DFT results

| Formula | Symmetry | lab value | Theory | Result |
|---|---|---|---|---|
| tetragonal GaAgMg<sub>6</sub> | #139 | - | r²SCAN | energy above hull 61 meV/atom; cohesive energy 2.07 eV/atom; states at Fermi level 0.33 per eV per atom; unenhanced Sommerfeld coefficient 6.32 mJ/(mol K²); density 3.27 g/cm³ |
| rhombohedral AuPd<sub>3</sub>Sb<sub>8</sub> | #148 | - | r²SCAN | energy above hull 0.0 meV/atom; cohesive energy 3.29 eV/atom; states at Fermi level 0.29 per eV per atom; unenhanced Sommerfeld coefficient 8.2 mJ/(mol K²); density 8.73 g/cm³; formation energy with spin-orbit coupling -0.282 eV/atom |
| tetragonal Pd<sub>2</sub>YbGe<sub>2</sub> | #139 | - | r²SCAN | energy above hull 0.0 meV/atom; cohesive energy 4.36 eV/atom; states at Fermi level 0.83 per eV per atom; unenhanced Sommerfeld coefficient 9.70 mJ/(mol K²); density 9.62 g/cm³; formation energy with spin-orbit coupling -0.765 eV/atom |
| trigonal As | #164 | As (R-3m): cohesive energy = 302 kJ/mol (atomisation enthalpy), Sommerfeld coefficient = 0.191 mJ/(mol K²); As (grey, R-3m): density = 5.73 g/cm³ (293 K) | r²SCAN+rVV10 | energy above hull 6 meV/atom; cohesive energy 3.06 eV/atom; states at Fermi level 0.11 per eV per atom; unenhanced Sommerfeld coefficient 0.25 mJ/(mol K²); density 4.93 g/cm³ |